formula; symmetry; theory; density [g/cm3]; atomisation energy per atom [eV per atom]; experiment
NiMnSe2; Pna2_1; r2SCAN; 5.06; 3.80; -
sodium hexafluorophosphate; P4_2/mcm; r2SCAN; 3.02; 4.15; NaPF6 (cubic, Fm-3m): density = 2.505 g/cm³